{"compound": "CaNiAuSi2", "space_group": "I-4m2", "method": "r2SCAN", "formation energy [eV per atom]": -0.53}